Simulation summary

According to DFT-HSE06, TiGeO4 in I-4m2 has a mixing energy relative to TiO2 and GeO2 in the I41/amd structure of 17.02 meV/atom.